Calculated properties

Ni4InSb (space group No. 63) was studied in r²SCAN, where its net magnetic moment equals 0.00 μB per formula unit. Within r²SCAN, Ba7Sr9(O2)16 (space group No. 1) is found to have a magnetic moment per formula unit of 0.00 μB. Within r²SCAN, Fe48ZnSn15 (space group Fmm2) is found to have a magnetic moment of 127.11 μB/formula unit. Li3Cu4CoO8 (space group No. 12) was studied in r2SCAN+U, where its total spin moment equals 1.73 μB/formula unit. Within r²SCAN, Ba3In2WO9 (space group P-3m1) is found to have a net moment of 0.00 μB per formula unit. VSnPt2Se8 (space group No. 12) was studied in BEEF-vdW (remark: another spin order may be lower), where its total magnetic moment equals 1.47 μB/formula unit. Within r²SCAN, Mg14GeO13 (space group R-3m) is found to have a net moment per formula unit of 0.00 μB. CaMgSnSiP4 (space group No. 7) was studied in r²SCAN, where its magnetic moment equals 0.00 μB/formula unit. Within r2SCAN+D3, monoclinic NiWO4 (remark: in its own antiferromagnetic order) is found to have a magnetic moment of 0.00 μB/formula unit. Within r²SCAN, Zr4RhCu (space group I422) is found to have a magnetic moment of 0.00 μB/formula unit. Li2GeVO5 (space group No. 129) was studied in r²SCAN (remark: the magnetic order is undecided), where its net magnetic moment equals 0.00 μB/formula unit. Within r²SCAN, ScHf2Ga3 (space group No. 44) is found to have a net magnetic moment of 0.00 μB per formula unit.